DFT results

Within r2SCAN+rVV10, C4H6EuN3O7 (P3221) is found to have a saturation magnetic polarisation Js of 0.11 T.
C20H16Cl4Cu4P4 (P-1) was studied in DD-RSH-CAM, where its calculated minimum direct band gap equals 3.526 eV.
Within DFT-r2SCAN, the (2-1-12) surface of Cr4GeMn3S5Se3Zn2 (P31m) is found to have a specific surface energy of 0.45 J m-2.
La3N5Nb2Se2 (I4/mmm) was studied in DFT-r2SCAN, where its calculated band gap equals 0.10 eV.
TlSnVCl6 (P312) was studied in r2SCAN+U+rVV10, where its effective mass of holes in the a–b plane equals 1.9 m_0 and its mh* (∥ c) equals 2.7 m_0.
MgPb2S2Se (Immm) was studied in mTASK, where its directional harmonic mean hole mass ⟨1/mh*⟩⁻¹ equals 0.265 m_0.
ZnSO4 (Cmcm) was studied in DFT-r2SCAN, where its electron effective mass me* along the a direction equals 0.39 m_0, its electron mass parallel to the b-axis equals 0.45 m_0 and its effective electron mass in the c direction equals 0.50 m_0.
Within DFT-r2SCAN, Al2CS (I-42d) is found to have an average phonon frequency of the Al atoms of 345 1/cm, an average phonon frequency of the C atoms of 640 1/cm and an average phonon frequency of the S atoms of 285 1/cm.